Calculated properties

germanium ditelluride (GeTe₂) (I-42d); r²SCAN+rVV10; unit-cell volume (Z = 4) 406.1 Å³